Computed values

* WNiB2 (space group C2/m, No. 12): DFT (r2SCAN) atomic volume 9.2 Å^3/atom